- La8O8STe3 (space group P4/mmm): PBEsol volume of the unit cell (Z = 1) 419.3 Å³, volume per atom 20.97 Å³
- SbAs (space group R3m): PBE+D3 volume of the unit cell (hexagonal axes) 150.3 Å³, number of formula units Z 3
- RuRh (space group R-3m): PBEsol volume of the unit cell (hexagonal axes) 80.43 Å³, number of atoms in the cell 6
- Cs2TeCl4I2 (space group I4/mmm, #139): TM volume of the unit cell (Z = 2) 636.4 Å³, volume per atom 35.36 Å³
- Li3Y4MgSn4Bi4 (space group Amm2, #38): r2SCAN+rVV10 volume of the unit cell (Z = 2) 828.8 Å³, volume per atom 25.90 Å³
- BaY2O4 (space group Fd-3m, #227): PBEsol volume of the unit cell 965.3 Å³, number of atoms in the cell 56
- MgScGaO4 (space group R3m, #160): r2SCAN volume of the unit cell (hexagonal axes) 236.9 Å³, number of formula units Z 3, volume per atom 11.28 Å³
- double perovskite Ba2ScSbO6: SCAN volume of the unit cell 554.4 Å³, number of atoms in the cell 40, volume per atom 13.86 Å³
- TiC2 (space group P6/mmm, #191): PBE volume of the unit cell (Z = 1) 23.88 Å³
- ScMn2Si2 (space group I4/mmm): SCAN+rVV10 volume of the unit cell 144.6 Å³, number of formula units Z 2
- NbW8 (space group I4/mmm, #139): PET-OMat-S (machine-learned potential) volume of the unit cell 294.7 Å³, number of atoms in the cell 18
- half-Heusler LuNiSb: PBEsol volume of the unit cell (Z = 4) 236.5 Å³
- Al5P2As3 (space group R3m): SevenNet-0 (machine-learned potential) volume of the unit cell (hexagonal axes, 30 atoms) 671.4 Å³, volume per atom 22.38 Å³
- Cd3ZnS2Se2 (space group Pmm2, #25): PET-OMAD-S (machine-learned potential) volume of the unit cell (8 atoms) 198.8 Å³
- Li9NS3 (space group Pm-3m, #221): r2SCAN volume of the unit cell 165.0 Å³, number of formula units Z 1
- Zr2AlN (space group R-3m, #166): OFR2 volume of the unit cell (hexagonal axes) 194.5 Å³, number of formula units Z 3
- L10 CuAu (space group P4/mmm, #123): r2SCAN volume of the unit cell 29.13 Å³, number of formula units Z 1, volume per atom 14.57 Å³
- MgAlSiP3 (space group C222, #21): r2SCAN volume of the unit cell 497.3 Å³, number of formula units Z 4
- WSe3 (space group Pm-3m, #221): PBEsol volume of the unit cell 116.9 Å³, number of atoms in the cell 4, volume per atom 29.21 Å³
- Ge13C (space group I-4m2): PBEsol volume of the unit cell 590.2 Å³, number of formula units Z 2
- GeSb2Se2Te2 (space group R3m, #160): PET-MAD-S 1.6 (machine-learned potential) volume of the unit cell (hexagonal axes, Z = 3) 572.1 Å³, volume per atom 27.25 Å³
- TbPb2Bi (space group P4/mmm, #123): r2SCAN+rVV10 volume of the unit cell (Z = 1) 115.2 Å³
- Rh3AgGa2 (space group P2/m, #10): HISS volume of the unit cell (Z = 1) 84.03 Å³
- Mg2ScWS5O (space group P1, #1): r2SCAN volume of the unit cell (10 atoms) 184.6 Å³